Nb2Ti3C3N2 in R-3m, rhombohedral, pair: C N by PET-MAD scaled to r²SCAN, in a cluster expansion on structures that the potential relaxed and DFT didn't (remark: for two elements that lie mostly apart) => disordering temperature by a learned potential's cluster expansion, scaled to DFT 1260 K